DFT results

Calculations on La2Pt3Ga5 (Ibam) with r2SCAN yield an orbital-resolved DOS at E_F for La 5d (eV⁻¹ per La atom) of 0.69, an orbital-resolved DOS at E_F for La 4f (eV⁻¹ per La atom) of 0.091, an orbital-resolved DOS at E_F for Pt 5d (eV⁻¹ per Pt atom) of 0.35, an orbital-resolved DOS at E_F for Ga 4s (eV⁻¹ per Ga atom) of 0.039 and an orbital-resolved DOS at E_F for Ga 4p (eV⁻¹ per Ga atom) of 0.39.
Calculations on CsMgCl3·6H2O (C2/c) with r2SCAN yield an elastic modulus c11 of 26.4 GPa, an elastic modulus c12 of 14.2 GPa, an elastic modulus c13 of 10.2 GPa, an elastic modulus c22 of 32.7 GPa, an elastic modulus c23 of 12.2 GPa and an elastic modulus c33 of 33.1 GPa.
Calculations on NaTaSiO5 (C2/c) with HSE06+D3 yield a theoretical direct gap E_g^dir of 5.59 eV, a theoretical E_g^SOC of 5.53 eV, a ρ_calc of 5.45 g/cc and an energy relative to the most stable decomposition products of -13 meV per atom.
Calculations on tetragonal PbTiO3(210)/cubic SrS(100) with r2SCAN+rVV10 yield an interfacial work of separation of 1.10 J/m², a d_min (film–substrate) of 2.48 angstrom and an interface dipole (ID) of 0.43 eV.
With r2SCAN, we obtain for monoclinic terbium tantalate (C2/c) (300 K) a 50% quantile of the κ_L-weighted phonon frequency distribution for a 100 nm grain size of 87 cm^-1 and a 90% quantile of the κ_L-weighted phonon frequency distribution for a 100 nm grain size of 362 cm^-1.
With r2SCAN+rVV10 with HSE06 band edges, we obtain for hexagonal Si3N4(10-10) contacted by α-Pt2Si(100) (remark: this method failed a lab check: a barrier's change between two metals on one substrate) a barrier height Φ_Bn of 4.52 eV and a barrier height Φ_Bp of 1.27 eV.
With r2SCAN, we obtain for hexagonal BaMn2Ga9 (P6/mmm) a Re(ε) at 633 nm of 1.4 and an imaginary part of the dielectric function at 633 nm of 27.
With PET-OMAD-S (machine-learned potential), we obtain for K2AuBr2Cl2 (Cmmm) (-1.5% biaxial strain in the (001) plane) a lowest zone-center optical phonon frequency (negative if imaginary) of 50.20 cm^-1.